GaGeAsS [No. 156], p-type conduction by HSE06 with spin–orbit coupling => highest power factor over relaxation time (300 K) 6.0 ×10¹⁰ W/(m K² s), highest power factor over relaxation time (600 K) 15 ×10¹⁰ W/(m K² s), highest power factor over relaxation time (900 K) 26 ×10¹⁰ W/(m K² s)
CuGa3As2Te2 [P-4m2], holes by HSE06 with spin–orbit coupling => highest power factor over relaxation time (300 K) 7.4 ×10¹⁰ W/(m K² s), highest power factor over relaxation time (600 K) 26 ×10¹⁰ W/(m K² s), highest power factor over relaxation time (900 K) 46 ×10¹⁰ W/(m K² s)
SrCuSb [P63/mmc], holes by r2SCAN with spin–orbit coupling (remark: The undoped crystal's own electrons and holes change the coefficient by 10 μV/K or more up to 10¹⁹ per cm³ at 300 K, up to 10¹⁹ at 600 K and up to 10²⁰ at 900 K, and the second set's often at heavier doping and lower temperature too. Those values hang on the overlap, and on giving electrons and holes the same relaxation time. r2SCAN can close a real gap. HSE06 gives these bands a gap of 0.23 eV) => highest power factor over relaxation time (300 K) 2.5 ×10¹⁰ W/(m K² s), highest power factor over relaxation time (600 K) 8.8 ×10¹⁰ W/(m K² s), highest power factor over relaxation time (900 K) 17 ×10¹⁰ W/(m K² s)
LaAgO2 [No. 194], free carriers (electrons) by r2SCAN with spin–orbit coupling => highest power factor over relaxation time (600 K) 28 ×10¹⁰ W/(m K² s), highest power factor over relaxation time (900 K) 44 ×10¹⁰ W/(m K² s)
Cu2HgSiS4 [I-42m], electrons by HSE06 with spin–orbit coupling => highest power factor over relaxation time (300 K) 4.7 ×10¹⁰ W/(m K² s), highest power factor over relaxation time (600 K) 15 ×10¹⁰ W/(m K² s), highest power factor over relaxation time (900 K) 29 ×10¹⁰ W/(m K² s)
Ba2YAg5S6 [No. 12], p-type conduction by HSE06 with spin–orbit coupling => highest power factor over relaxation time (300 K) 3.9 ×10¹⁰ W/(m K² s), highest power factor over relaxation time (600 K) 8.7 ×10¹⁰ W/(m K² s), highest power factor over relaxation time (900 K) 16 ×10¹⁰ W/(m K² s)
ZnInGaTeSe3 [No. 1], p-type conduction by HSE06 with spin–orbit coupling => highest power factor over relaxation time (with a coefficient of at least 100 microvolt per K, 300 K) 5.1 ×10¹⁰ W/(m K² s)
Ca2MgSb2 [No. 36], p-type conduction by r2SCAN with spin–orbit coupling (remark: The undoped crystal's own electrons and holes change the coefficient by 10 μV/K or more up to 10¹⁸ per cm³ at 900 K, and the second set's often at heavier doping and lower temperature too. Those values hang on the gap, and on giving electrons and holes the same relaxation time. r2SCAN usually makes a gap too narrow. HSE06 gives these bands a gap of 0.85 eV) => highest power factor over relaxation time (300 K) 2.8 ×10¹⁰ W/(m K² s), highest power factor over relaxation time (600 K) 9.3 ×10¹⁰ W/(m K² s), highest power factor over relaxation time (900 K) 17 ×10¹⁰ W/(m K² s)
Na2AuBi [Cmcm], holes by HSE06 with spin–orbit coupling => highest power factor over relaxation time (with a coefficient of at least 100 microvolt per K, 300 K) 12 ×10¹⁰ W/(m K² s)
Bi2GeS4 [No. 166], free carriers (electrons) by r2SCAN with spin–orbit coupling (remark: The undoped crystal's own electrons and holes change the coefficient by 10 μV/K or more up to 10¹⁸ per cm³ at 600 K and up to 10¹⁹ at 900 K, and the second set's often at heavier doping and lower temperature too. Those values hang on the gap, and on giving electrons and holes the same relaxation time. r2SCAN usually makes a gap too narrow. HSE06 gives these bands a gap of 0.73 eV) => highest power factor over relaxation time (with a coefficient of at least 100 microvolt per K, 900 K) 11 ×10¹⁰ W/(m K² s)
PbSb2O6-type SrSb2O6 [No. 162], free carriers (electrons) by r2SCAN with spin–orbit coupling => highest power factor over relaxation time (300 K) 2.7 ×10¹⁰ W/(m K² s), highest power factor over relaxation time (600 K) 7.5 ×10¹⁰ W/(m K² s), highest power factor over relaxation time (900 K) 13 ×10¹⁰ W/(m K² s)
CuAu-ordered In0.5Ga0.5P, free carriers (electrons) by r2SCAN with spin–orbit coupling => highest power factor over relaxation time (300 K) 6.6 ×10¹⁰ W/(m K² s), highest power factor over relaxation time (600 K) 34 ×10¹⁰ W/(m K² s), highest power factor over relaxation time (900 K) 83 ×10¹⁰ W/(m K² s)
Cs2HgPdCl6 [No. 139], free carriers (electrons) by r2SCAN with spin–orbit coupling (remark: The undoped crystal's own electrons and holes change the coefficient by 10 μV/K or more up to 10¹⁸ per cm³ at 900 K, and the second set's often at heavier doping and lower temperature too. Those values hang on the gap, and on giving electrons and holes the same relaxation time. r2SCAN usually makes a gap too narrow. HSE06 gives these bands a gap of 2.15 eV) => highest power factor over relaxation time (300 K) 13 ×10¹⁰ W/(m K² s), highest power factor over relaxation time (600 K) 27 ×10¹⁰ W/(m K² s), highest power factor over relaxation time (900 K) 33 ×10¹⁰ W/(m K² s)
SiTe2 [No. 14], p-type conduction by HSE06 with spin–orbit coupling => highest power factor over relaxation time (900 K) 29 ×10¹⁰ W/(m K² s)
BaSbF5 [No. 57], free carriers (electrons) by HSE06 with spin–orbit coupling => highest power factor over relaxation time (300 K) 9.5 ×10¹⁰ W/(m K² s), highest power factor over relaxation time (600 K) 25 ×10¹⁰ W/(m K² s), highest power factor over relaxation time (900 K) 35 ×10¹⁰ W/(m K² s)
Y2CrN4 [P21/m], electrons by HSE06 with spin–orbit coupling => highest power factor over relaxation time (300 K) 8.2 ×10¹⁰ W/(m K² s), highest power factor over relaxation time (600 K) 19 ×10¹⁰ W/(m K² s), highest power factor over relaxation time (900 K) 29 ×10¹⁰ W/(m K² s)
SrCaLaBiO6 [No. 7], free carriers (electrons) by HSE06 with spin–orbit coupling => highest power factor over relaxation time (300 K) 5.3 ×10¹⁰ W/(m K² s), highest power factor over relaxation time (600 K) 16 ×10¹⁰ W/(m K² s), highest power factor over relaxation time (900 K) 24 ×10¹⁰ W/(m K² s)
BeSiAsP [I212121], electrons by r2SCAN with spin–orbit coupling => highest power factor over relaxation time (300 K) 6.4 ×10¹⁰ W/(m K² s), highest power factor over relaxation time (600 K) 24 ×10¹⁰ W/(m K² s), highest power factor over relaxation time (900 K) 48 ×10¹⁰ W/(m K² s)
Sr4Ti3O10 [No. 139], p-type conduction by HSE06 with spin–orbit coupling => highest power factor over relaxation time (300 K) 19 ×10¹⁰ W/(m K² s), highest power factor over relaxation time (600 K) 35 ×10¹⁰ W/(m K² s), highest power factor over relaxation time (900 K) 47 ×10¹⁰ W/(m K² s)
tetragonal BiOBr [No. 129], free carriers (electrons) by r2SCAN with spin–orbit coupling => highest power factor over relaxation time (with a coefficient of at least 100 microvolt per K, 300 K) 4.1 ×10¹⁰ W/(m K² s)
PaOBr3 [C2/m], holes by HSE06 with spin–orbit coupling => highest power factor over relaxation time (300 K) 7.5 ×10¹⁰ W/(m K² s), highest power factor over relaxation time (600 K) 12 ×10¹⁰ W/(m K² s), highest power factor over relaxation time (900 K) 16 ×10¹⁰ W/(m K² s)
ordered Ba0.5Sr0.5F2 [No. 141], p-type conduction by r2SCAN with spin–orbit coupling (remark: The holes are so heavy that they may hop rather than move in bands, which the calculation assumes) => highest power factor over relaxation time (300 K) 20 ×10¹⁰ W/(m K² s), highest power factor over relaxation time (600 K) 18 ×10¹⁰ W/(m K² s), highest power factor over relaxation time (900 K) 17 ×10¹⁰ W/(m K² s)
AgMgGaSe3 [No. 8], free carriers (electrons) by HSE06 with spin–orbit coupling => highest power factor over relaxation time (with a coefficient of at least 100 microvolt per K, 600 K) 4.5 ×10¹⁰ W/(m K² s), highest power factor over relaxation time (with a coefficient of at least 100 microvolt per K, 900 K) 9.6 ×10¹⁰ W/(m K² s)
ordered BeTe0.5S0.5 [No. 122], p-type conduction by HSE06 with spin–orbit coupling => highest power factor over relaxation time (with a coefficient of at least 100 microvolt per K, 300 K) 6.4 ×10¹⁰ W/(m K² s)
NaNbN2 [No. 166], p-type conduction by HSE06 with spin–orbit coupling => highest power factor over relaxation time (with a coefficient of at least 100 microvolt per K, 300 K) 15 ×10¹⁰ W/(m K² s)
PbPdO2 [Imma], holes by HSE06 with spin–orbit coupling => highest power factor over relaxation time (300 K) 2.5 ×10¹⁰ W/(m K² s), highest power factor over relaxation time (600 K) 7.0 ×10¹⁰ W/(m K² s), highest power factor over relaxation time (900 K) 13 ×10¹⁰ W/(m K² s)
Sr2ScTaS6 [No. 14], p-type conduction by HSE06 with spin–orbit coupling => highest power factor over relaxation time (300 K) 4.8 ×10¹⁰ W/(m K² s), highest power factor over relaxation time (600 K) 14 ×10¹⁰ W/(m K² s), highest power factor over relaxation time (900 K) 24 ×10¹⁰ W/(m K² s)
InSe3 [No. 1], p-type conduction by HSE06 with spin–orbit coupling => highest power factor over relaxation time (300 K) 11 ×10¹⁰ W/(m K² s), highest power factor over relaxation time (600 K) 19 ×10¹⁰ W/(m K² s), highest power factor over relaxation time (900 K) 23 ×10¹⁰ W/(m K² s)
Pr2BiN [No. 129], p-type conduction by r2SCAN with spin–orbit coupling (remark: The undoped crystal's own electrons and holes change the coefficient by 10 μV/K or more up to 10²⁰ per cm³ at 300 K, up to 10²¹ at 600 K and up to 10²¹ at 900 K, and the second set's often at heavier doping and lower temperature too. Those values, of which some even have their sign reversed, hang on the overlap, and on giving electrons and holes the same relaxation time. r2SCAN can close a real gap. In the DFT code and without spin-orbit coupling, HSE06 gives these bands no gap) => highest power factor over relaxation time (300 K) 3.0 ×10¹⁰ W/(m K² s), highest power factor over relaxation time (600 K) 11 ×10¹⁰ W/(m K² s), highest power factor over relaxation time (900 K) 21 ×10¹⁰ W/(m K² s)
ordered Cd0.8Zn0.2Se [No. 160], p-type conduction by HSE06 with spin–orbit coupling => highest power factor over relaxation time (with a coefficient of at least 100 microvolt per K, 300 K) 4.1 ×10¹⁰ W/(m K² s), highest power factor over relaxation time (with a coefficient of at least 100 microvolt per K, 600 K) 16 ×10¹⁰ W/(m K² s)
KOH [No. 14], free carriers (electrons) by HSE06 with spin–orbit coupling => highest power factor over relaxation time (300 K) 2.8 ×10¹⁰ W/(m K² s), highest power factor over relaxation time (600 K) 7.9 ×10¹⁰ W/(m K² s), highest power factor over relaxation time (900 K) 14 ×10¹⁰ W/(m K² s)
CaHfGeO5 [No. 15], free carriers (electrons) by r2SCAN with spin–orbit coupling => highest power factor over relaxation time (300 K) 2.8 ×10¹⁰ W/(m K² s), highest power factor over relaxation time (600 K) 7.5 ×10¹⁰ W/(m K² s), highest power factor over relaxation time (900 K) 13 ×10¹⁰ W/(m K² s)